Computed values

| Crystal | Space group | System | Theory | Average Mössbauer isomer shift with respect to the iridium-189 source [mm/s] |
|---|---|---|---|---|
| Al16 Hf6 Os7 | No. 225 | 189Os Mössbauer effect | DFT (r2SCAN) | -0.54 |